{"compound": "AlCu2W", "space_group": "P4/mmm", "method": "AM05", "volume of the unit cell [Å³]": 51.71, "number of atoms in the cell": 4}
{"compound": "GeO2", "space_group": "P6422", "method": "SevenNet-l3i5+D3(BJ) (machine-learned potential)", "volume of the unit cell [Å³]": 148.9, "number of formula units Z": 3}